Simulation summary

Q: What does GGA-PBEsol give for YInPb<sub>2</sub>O<sub>7</sub> (space group Imma)?
A: The volume is 13.5 Å³/atom.

Task: estimate the r²SCAN+rVV10 result for TiSnTe<sub>3</sub> (space group Pnma).
Answer: Ti 3d contribution to N(E<sub>F</sub>) in states per eV per Ti atom 0.27, Sn 5s contribution to N(E<sub>F</sub>) in states per eV per Sn atom 0.016, Sn 5p contribution to N(E<sub>F</sub>) in states per eV per Sn atom 0.024, Te 5s contribution to N(E<sub>F</sub>) in states per eV per Te atom 0.003 and Te 5p contribution to N(E<sub>F</sub>) in states per eV per Te atom 0.071

Task: estimate the r²SCAN+U result for BiCrSbO<sub>6</sub> (space group P4<sub>2</sub>nm).
Answer: number of electrons in occupied 6s states per Bi atom 1.5, occupied Bi 6s band center relative to the valence band maximum -8.70 eV, number of electrons in occupied 6p states per Bi atom 1.2, occupied Bi 6p band center relative to the valence band maximum -5.22 eV, number of electrons in occupied 3d states per Cr atom 4.0 and occupied Cr 3d band center relative to the valence band maximum -2.81 eV

Task: estimate the r²SCAN result for Nb2V2Pt (space group P2/m) (1 + 1 superlattice).
Answer: volume 15.5 Å³/atom

Task: estimate the r²SCAN result for the Mn<sub>2</sub>FeBe (100) surface (space group Imm2).
Answer: work function Φ 3.97 eV

Task: estimate the r²SCAN result for Ca<sub>2</sub>ScTaO<sub>6</sub> (space group P2<sub>1</sub>/c) (calculated at 300 K).
Answer: third- to second-order force ratio F<sub>3</sub>/F<sub>2</sub> in percent at classical thermal displacements 15, Γ<sub>4ph</sub> as a percentage of Γ<sub>total</sub> for heat-carrying phonons 9 and percentage contribution of tunneling to thermal conductivity 11

Task: estimate the r²SCAN result for a chemically disordered alloy of Gd<sub>1.25</sub>Bi<sub>0.75</sub>Sn<sub>2</sub>O<sub>7</sub> (space group Fd-3m) (remark: The cell didn't keep the structure that is given, since the atoms of one kind of site moved 0.17 Å together, so its values are those of a distorted form).
Answer: average magnitude of the local Gd spin moment (atomic spheres) 6.85 Bohr magnetons

Task: estimate the r²SCAN result for Ca<sub>2</sub>MnIr<sub>4</sub>Si<sub>3</sub> (space group P-4m2).
Answer: Ca 3d contribution to N(E<sub>F</sub>) in states per eV per Ca atom 0.22, Mn 3d contribution to N(E<sub>F</sub>) in states per eV per Mn atom 0.26, Ir 5d contribution to N(E<sub>F</sub>) in states per eV per Ir atom 0.26 and Si 3p contribution to N(E<sub>F</sub>) in states per eV per Si atom 0.25

Task: estimate the the Bethe-Salpeter equation for an X-ray absorption spectrum (on r²SCAN's bands) result for LiPbP<sub>3</sub>O<sub>9</sub> (space group P-1) (remark: at one of O's 9 sites).
Answer: X-ray absorption cross section at the first maximum of the oxygen K edge from the Bethe–Salpeter equation 2.57 Mb

Q: What does optB86b-vdW give for HfTa<sub>2</sub>Ti<sub>3</sub>N<sub>6</sub> (space group P-6m2)?
A: The DOS within ~0.4 eV of E<sub>F</sub> is 0.395 states/eV per atom.

Task: estimate the GGA-PBEsol result for InGe<sub>2</sub>Sb (space group I-42d).
Answer: formation energy 0.11 eV per atom

Task: estimate the r²SCAN+U+rVV10 result for Mn<sub>3</sub>In<sub>2</sub>Br<sub>8</sub> (space group C2/m).
Answer: volume 31.3 Å³/atom

Task: estimate the r²SCAN + spin-orbit coupling result for hole carriers in Ba<sub>2</sub>ZnF<sub>6</sub> (space group I4/mmm).
Answer: thermopower at 300 K for a doping level of 1e+18 cm⁻³ 803 uV/K, thermopower at 300 K for a doping level of 1e+19 cm⁻³ 604 uV/K, thermopower at 300 K for a doping level of 1e+20 cm⁻³ 406 uV/K and thermopower at 300 K for a doping level of 1e+21 cm⁻³ 205 uV/K

Task: estimate the r²SCAN result for MgMnMo<sub>2</sub>O<sub>8</sub> (space group P2) (+1% (010) biaxial strain).
Answer: harmonic average of the effective mass of holes over crystal directions 1.509 mₑ, highest spin moment of any atom 4.375 Bohr magnetons, E<sub>strained</sub> − E<sub>unstrained</sub> 1.630 meV per atom and direction-averaged in-plane stress σ<sub>ip</sub> (positive for tension) 2.551 GPa

Task: estimate the r²SCAN result for the sodium bis(oxalate)borate (100) surface (space group Cmcm) (terminated by O over O and C).
Answer: specific surface energy 0.11 J/m2

Task: estimate the r²SCAN result for LiBaPO4 (space group P31c).
Answer: number of electrons in occupied 5p states per Ba atom 5.9, occupied Ba 5p band center relative to the valence band maximum -10.40 eV, number of electrons in occupied 3p states per P atom 1.1, occupied P 3p band center relative to the valence band maximum -4.57 eV, number of electrons in occupied 2p states per O atom 5.2 and occupied O 2p band center relative to the valence band maximum -2.28 eV